## Ir7Ni (space group Fm-3m, #225)
r2SCAN results
cell volume V (Z = 4): 445.1 Å³